crystal; symmetry; functional; result
junction between GaAs and Al0.875Ga0.125As0.875P0.125, (110) orientation, at the in-plane lattice constant of GaAs; -; HSE06 with spin–orbit coupling; "CBM of Al0.875Ga0.125As0.875P0.125 relative to GaAs 0.117 eV; VBM of GaAs relative to Al0.875Ga0.125As0.875P0.125 0.559 eV; computed Eg(GaAs) 1.304 eV; computed Eg(Al0.875Ga0.125As0.875P0.125) 1.980 eV"
LiBiS; P2_1/m, No. 11; rVV10; E_form -0.80 eV per atom